Sr2PdZn3Ge4 [P-4m2] was studied in r²SCAN, where its hull distance equals 35 meV atom⁻¹, its crystal binding energy relative to isolated atoms equals 3.23 eV atom⁻¹, its total DOS at the Fermi energy equals 0.32 per eV per atom, its γ_band equals 7.5 mJ/(mol K²) and its calculated density equals 6.34 g/cm3. Within r2SCAN+rVV10, CeGdSe4S2 [Amm2] is found to have a hull distance of 1 meV atom⁻¹, a crystal binding energy relative to isolated atoms of 4.69 eV atom⁻¹, a total DOS at the Fermi energy of 0.37 per eV per atom, a γ_band of 6.96 mJ/(mol K²) and a calculated density of 6.21 g/cm3. Sc8AsP3Se4 [R-3m] was studied in r²SCAN, where its hull distance equals 12 meV atom⁻¹, its crystal binding energy relative to isolated atoms equals 5.29 eV atom⁻¹, its total DOS at the Fermi energy equals 0.41 per eV per atom, its γ_band equals 15.4 mJ/(mol K²) and its calculated density equals 4.41 g/cm3. Nb4AuIn [Cmmm] was studied in r²SCAN, where its hull distance equals 0.0 meV atom⁻¹, its crystal binding energy relative to isolated atoms equals 5.41 eV atom⁻¹, its total DOS at the Fermi energy equals 0.59 per eV per atom, its γ_band equals 8.34 mJ/(mol K²), its calculated density equals 10.3 g/cm3 and its ΔHf (incl. SOC) equals -0.163 eV atom⁻¹. Hg₂AuAlSe₄ [I4̄2m] was studied in r2SCAN+rVV10, where its hull distance equals 81 meV atom⁻¹, its crystal binding energy relative to isolated atoms equals 2.86 eV atom⁻¹, its total DOS at the Fermi energy equals 0.005 per eV per atom, its γ_band equals 0.088 mJ/(mol K²), its calculated density equals 7.40 g/cm3 and its ΔHf (incl. SOC) equals -0.380 eV atom⁻¹. Within r²SCAN, Zr₂AuGe₂ [P4/mbm] is found to have a hull distance of 74 meV atom⁻¹, a crystal binding energy relative to isolated atoms of 5.18 eV atom⁻¹, a total DOS at the Fermi energy of 0.33 per eV per atom, a γ_band of 3.85 mJ/(mol K²), a calculated density of 9.47 g/cm3 and a ΔHf (incl. SOC) of -0.673 eV atom⁻¹. Within r²SCAN, SrRuIr₂Ga₄ [R3̄m] is found to have a hull distance of 68 meV atom⁻¹, a crystal binding energy relative to isolated atoms of 4.73 eV atom⁻¹, a total DOS at the Fermi energy of 0.38 per eV per atom, a γ_band of 7.12 mJ/(mol K²), a calculated density of 10.01 g/cm3 and a ΔHf (incl. SOC) of -0.509 eV atom⁻¹. Hf₄GaC₂P [P6̄m2] was studied in r²SCAN, where its hull distance equals 48 meV atom⁻¹, its crystal binding energy relative to isolated atoms equals 6.89 eV atom⁻¹, its total DOS at the Fermi energy equals 0.31 per eV per atom, its γ_band equals 5.92 mJ/(mol K²), its calculated density equals 11.09 g/cm3 and its ΔHf (incl. SOC) equals -1.027 eV atom⁻¹. Within r²SCAN, Mn₃Rh₃Se₈ [R3̄m] is found to have a hull distance of 30 meV atom⁻¹, a crystal binding energy relative to isolated atoms of 3.97 eV atom⁻¹, a total DOS at the Fermi energy of 0.22 per eV per atom, a γ_band of 7.4 mJ/(mol K²) and a calculated density of 6.23 g/cm3. La₂Mg₂Zn₁₅ [R3̄m] was studied in r²SCAN, where its hull distance equals 2 meV atom⁻¹, its crystal binding energy relative to isolated atoms equals 2.04 eV atom⁻¹, its total DOS at the Fermi energy equals 0.23 per eV per atom, its γ_band equals 10.3 mJ/(mol K²) and its calculated density equals 6.77 g/cm3. MoPt₂Ge₂Si [Pmc2₁] was studied in r²SCAN, where its hull distance equals 1 meV atom⁻¹, its crystal binding energy relative to isolated atoms equals 5.37 eV atom⁻¹, its total DOS at the Fermi energy equals 0.21 per eV per atom, its γ_band equals 3.00 mJ/(mol K²), its calculated density equals 11.74 g/cm3 and its ΔHf (incl. SOC) equals -0.448 eV atom⁻¹. BaLa₂In₂ [P4/mbm] was studied in r²SCAN, where its hull distance equals 43 meV atom⁻¹, its crystal binding energy relative to isolated atoms equals 3.45 eV atom⁻¹, its total DOS at the Fermi energy equals 1.06 per eV per atom, its γ_band equals 12.50 mJ/(mol K²) and its calculated density equals 6.26 g/cm3. Within r²SCAN, Li₂PtGa [F4̄3m] is found to have a hull distance of 0.0 meV atom⁻¹, a crystal binding energy relative to isolated atoms of 3.61 eV atom⁻¹, a total DOS at the Fermi energy of 0.33 per eV per atom, a γ_band of 3.08 mJ/(mol K²), a calculated density of 8.51 g/cm3 and a ΔHf (incl. SOC) of -0.677 eV atom⁻¹. Within r²SCAN, AgBe2Cl6 [C2/c] is found to have a hull distance of 67 meV atom⁻¹, a crystal binding energy relative to isolated atoms of 3.24 eV atom⁻¹, a total DOS at the Fermi energy of 0.27 per eV per atom, a γ_band of 5.67 mJ/(mol K²) and a calculated density of 2.89 g/cm3. Within r²SCAN, Ba2AuAl6Si4 [R-3m] is found to have a hull distance of 17 meV atom⁻¹, a crystal binding energy relative to isolated atoms of 4.05 eV atom⁻¹, a total DOS at the Fermi energy of 0.17 per eV per atom, a γ_band of 5.2 mJ/(mol K²), a calculated density of 4.18 g/cm3 and a ΔHf (incl. SOC) of -0.390 eV atom⁻¹. Within r²SCAN, Sc₆Ni₂Au [Immm] is found to have a hull distance of 22 meV atom⁻¹, a crystal binding energy relative to isolated atoms of 4.54 eV atom⁻¹, a total DOS at the Fermi energy of 1.03 per eV per atom, a γ_band of 21.87 mJ/(mol K²), a calculated density of 5.53 g/cm3 and a ΔHf (incl. SOC) of -0.454 eV atom⁻¹. Within r²SCAN, SrRh₂Ir [R3̄m] is found to have a hull distance of 89 meV atom⁻¹, a crystal binding energy relative to isolated atoms of 5.11 eV atom⁻¹, a total DOS at the Fermi energy of 1.06 per eV per atom, a γ_band of 10.00 mJ/(mol K²), a calculated density of 10.88 g/cm3 and a ΔHf (incl. SOC) of -0.168 eV atom⁻¹. Ti₄IrZn₃ [P4/mmm] was studied in r²SCAN, where its hull distance equals 60 meV atom⁻¹, its crystal binding energy relative to isolated atoms equals 4.19 eV atom⁻¹, its total DOS at the Fermi energy equals 0.58 per eV per atom, its γ_band equals 10.88 mJ/(mol K²), its calculated density equals 7.95 g/cm3 and its ΔHf (incl. SOC) equals -0.408 eV atom⁻¹. Within r²SCAN, ScCoPdIn [F4̄3m] is found to have a hull distance of 42 meV atom⁻¹, a crystal binding energy relative to isolated atoms of 4.38 eV atom⁻¹, a total DOS at the Fermi energy of 0.33 per eV per atom, a γ_band of 3.12 mJ/(mol K²) and a calculated density of 8.16 g/cm3. Within r2SCAN+rVV10, Rb2Cu2PuTe4 [C2/m] is found to have a hull distance of 7 meV atom⁻¹, a crystal binding energy relative to isolated atoms of 3.54 eV atom⁻¹, a total DOS at the Fermi energy of 0.45 per eV per atom, a γ_band of 9.54 mJ/(mol K²), a calculated density of 6.23 g/cm3 and a ΔHf (incl. SOC) of -0.915 eV atom⁻¹. Within r²SCAN, LaRhCuGa₂ [I4̄m2] is found to have a hull distance of 81 meV atom⁻¹, a crystal binding energy relative to isolated atoms of 4.40 eV atom⁻¹, a total DOS at the Fermi energy of 0.95 per eV per atom, a γ_band of 11.15 mJ/(mol K²) and a calculated density of 7.87 g/cm3. Within r²SCAN, Y₂Pd₃Ga₅ [Cmc2₁] is found to have a hull distance of 33 meV atom⁻¹, a crystal binding energy relative to isolated atoms of 4.26 eV atom⁻¹, a total DOS at the Fermi energy of 0.38 per eV per atom, a γ_band of 9.1 mJ/(mol K²) and a calculated density of 7.83 g/cm3. Within r²SCAN, Hf₈ON₂ [C2/m] is found to have a hull distance of 31 meV atom⁻¹, a crystal binding energy relative to isolated atoms of 7.02 eV atom⁻¹, a total DOS at the Fermi energy of 0.43 per eV per atom, a γ_band of 11.1 mJ/(mol K²), a calculated density of 13.28 g/cm3 and a ΔHf (incl. SOC) of -1.260 eV atom⁻¹. Within r²SCAN, LaY₂InC [P4/mmm] is found to have a hull distance of 46 meV atom⁻¹, a crystal binding energy relative to isolated atoms of 5.01 eV atom⁻¹, a total DOS at the Fermi energy of 0.21 per eV per atom, a γ_band of 2.45 mJ/(mol K²) and a calculated density of 5.73 g/cm3. Within r2SCAN+rVV10, PtVTe₂ [P2₁/c] is found to have a hull distance of 155 meV atom⁻¹, a crystal binding energy relative to isolated atoms of 4.40 eV atom⁻¹, a total DOS at the Fermi energy of 0.35 per eV per atom, a γ_band of 3.32 mJ/(mol K²), a calculated density of 8.76 g/cm3 and a ΔHf (incl. SOC) of -0.365 eV atom⁻¹. Within r²SCAN, ZrRh₂Zn [P4/mmm] is found to have a hull distance of 70 meV atom⁻¹, a crystal binding energy relative to isolated atoms of 5.29 eV atom⁻¹, a total DOS at the Fermi energy of 0.38 per eV per atom, a γ_band of 3.56 mJ/(mol K²) and a calculated density of 9.73 g/cm3. Zr₃Zn₁₁ [Immm] was studied in r²SCAN, where its hull distance equals 14 meV atom⁻¹, its crystal binding energy relative to isolated atoms equals 2.66 eV atom⁻¹, its total DOS at the Fermi energy equals 0.47 per eV per atom, its γ_band equals 15.7 mJ/(mol K²) and its calculated density equals 7.46 g/cm3. Sc6Ni2Ag [Immm] was studied in r²SCAN, where its hull distance equals 29 meV atom⁻¹, its crystal binding energy relative to isolated atoms equals 4.32 eV atom⁻¹, its total DOS at the Fermi energy equals 1.09 per eV per atom, its γ_band equals 23.13 mJ/(mol K²) and its calculated density equals 4.60 g/cm3. Within r²SCAN, Sc₂PtAg [Fm3̄m] is found to have a hull distance of 16 meV atom⁻¹, a crystal binding energy relative to isolated atoms of 4.97 eV atom⁻¹, a total DOS at the Fermi energy of 0.62 per eV per atom, a γ_band of 5.88 mJ/(mol K²), a calculated density of 8.78 g/cm3 and a ΔHf (incl. SOC) of -0.812 eV atom⁻¹. Within r²SCAN, PdSiP [C2/m] is found to have a hull distance of 89 meV atom⁻¹, a crystal binding energy relative to isolated atoms of 4.41 eV atom⁻¹, a total DOS at the Fermi energy of 0.08 per eV per atom, a γ_band of 0.60 mJ/(mol K²) and a calculated density of 5.21 g/cm3. Within r²SCAN, Ba5MgGa2 [I4/mcm] is found to have a hull distance of 20 meV atom⁻¹, a crystal binding energy relative to isolated atoms of 2.45 eV atom⁻¹, a total DOS at the Fermi energy of 0.74 per eV per atom, a γ_band of 13.92 mJ/(mol K²) and a calculated density of 3.97 g/cm3. Within r²SCAN, MnSn₂S₄ [Imma] is found to have a hull distance of 112 meV atom⁻¹, a crystal binding energy relative to isolated atoms of 3.64 eV atom⁻¹, a total DOS at the Fermi energy of 0.35 per eV per atom, a γ_band of 5.81 mJ/(mol K²), a calculated density of 4.44 g/cm3 and a ΔHf (incl. SOC) of -0.553 eV atom⁻¹.